Calculated properties

According to r²SCAN+U+rVV10, the (110) surface of CrF5 (Pbcm) (ending in F over 2 F) has a mean tensile surface stress (τ11 + τ22)/2 of 0.0 N/m. According to r²SCAN with HSE06 band edges, zirconium on the titanium site (Zr_Ti) in Zr3TiO8 (I-42m) (in the growth that favours it most) has a formation energy (charge +2, Fermi level at VBM) of -1.46 eV and a formation energy (charge 0, Fermi level at VBM) of 0.20 eV.